Computed values

crystal  space group  method  remark  result
Cs2AuBi  Cmcm  DFT (r2SCAN)  -  conventional cell volume (Z = 4) 713.7 Å³
Ga4InAlPd2La2  Pmm2, #25  MACE-MPA-0 (machine-learned potential)  -  conventional cell volume 212.0 Å³; number of formula units Z 1
SnGe  F-43m, #216  DFT (r2SCAN)  -  conventional cell volume 230.6 Å³; number of formula units Z 4; volume per atom 28.82 Å³
Bi2LaO4Cl  P4/mmm, #123  DFT (r2SCAN)  -  conventional cell volume 143.1 Å³; number of formula units Z 1; volume per atom 17.89 Å³
RbTlO2  R-3m  PET-OMAD-S (machine-learned potential)  -  conventional cell volume (hexagonal axes, Z = 3) 199.4 Å³; volume per atom 16.62 Å³
ordered ZnTe0.5Se0.5  Pmc2_1, #26  WC  -  conventional cell volume (8 atoms) 199.5 Å³
LiAgAl2S4  I-4  PET-OMAD-S+D3(BJ) (machine-learned potential)  -  conventional cell volume (Z = 2) 310.1 Å³
scheelite WSrO4  I4_1/a, #88  revTPSS  -  conventional cell volume 354.2 Å³; number of formula units Z 4
ZnLa  Pm-3m, #221  DFT-PBEsol  -  conventional cell volume (Z = 1) 50.22 Å³; volume per atom 25.11 Å³
Zn4Si2O7(OH)2·H2O  Imm2, #44  rVV10  -  conventional cell volume (40 atoms) 474.8 Å³
ordered Cs0.5Rb0.5Na2As  Pmm2, #25  SevenNet-0 (machine-learned potential)  doubtful: it relaxed to a cell whose proportions differ from the given one's by over 8%  conventional cell volume (8 atoms) 279.4 Å³; volume per atom 34.93 Å³
litharge (PbO)  -  r2SCAN+rVV10  -  conventional cell volume 79.47 Å³; number of formula units Z 2; volume per atom 19.87 Å³
BiGa2Sr2  Cmmm, #65  MACE-MPA-0 (machine-learned potential)  -  conventional cell volume (Z = 2) 300.6 Å³
CuAg3Hf2P4  Cm  PET-OMat-S (machine-learned potential)  -  conventional cell volume (Z = 2) 360.2 Å³
GeSnO4  P6_3mc, #186  SevenNet-0+D3(BJ) (machine-learned potential)  -  conventional cell volume 300.3 Å³; number of formula units Z 2
Re3AsS3  R-3, #148  DFT (r2SCAN)  -  conventional cell volume (hexagonal axes) 801.8 Å³; number of formula units Z 6